Computed values

orthorhombic MgGeN2 (space group Pna21)
functional: PBEsol
volume of the unit cell (Z = 4): 188.4 Å³